First-principles data

Task: estimate the HISS result for RhCo3Ni [Imm2].
Answer: net magnetization 0.00 μB per atom

Q: What does r2SCAN give for Na3Eu(PO4)2 [C2/m]?
A: The E_hull is 11 meV per atom, the atomisation energy per atom is 5.13 eV atom⁻¹ and the D_calc is 3.95 g/cc.

Q: What does r2SCAN give for Ag7SnSe6 [R3]?
A: The volume per atom is 22.6 A^3/atom.

Task: estimate the r2SCAN+rVV10 with HSE06 band edges result for the CuAlS2(101)/BaMg2Bi2(0001) heterojunction, fit 2.
Answer: VBO (CuAlS2 relative to BaMg2Bi2) -1.47 eV and CBO (CuAlS2 relative to BaMg2Bi2) 1.09 eV

Q: What does r2SCAN with spin–orbit coupling give for MoNi12Sb3 [P4/mmm]?
A: The magnetic polarization J (spin only) is 0.15 T.

Q: What does r2SCAN give for TaV5Mo6 [Immm]?
A: The N(EF) with SOC is 0.64 per eV per atom.

Q: What does HSE06 give for Fr2YbAgBr6 [Fm-3m]?
A: The magnitude of the largest Yb magnetic moment within atomic spheres is 0.97 μB.

Task: estimate the r2SCAN result for Nb3Fe3Al2 [R-3m].
Answer: D_calc 7.09 g/cc, energy above the convex hull of competing phases 36 meV per atom, atomisation energy per atom 5.28 eV atom⁻¹ and DOS(EF) 0.83 per eV per atom

Task: estimate the r2SCAN+rVV10 result for C8H7FO3 [C2].
Answer: E_hull 234 meV per atom, atomisation energy per atom 5.06 eV atom⁻¹ and D_calc 1.57 g/cc

Q: What does r2SCAN with HSE06 band edges give for crystalline Ta3Al on amorphous ZrO2 with 7 O/nm² between them (remark: a learned potential made the glass; doubtful)?
A: The Schottky barrier to the valence band is 4.032 eV.

Q: What does r2SCAN+rVV10 give for C2O5F2 [P41212]?
A: The D_calc is 2.23 g/cc, the energy above the convex hull of competing phases is 286 meV per atom and the atomisation energy per atom is 4.48 eV atom⁻¹.

Task: estimate the HSE06 result for MgCrP2O7 [P21/c].
Answer: computed electronic band gap 4.12 eV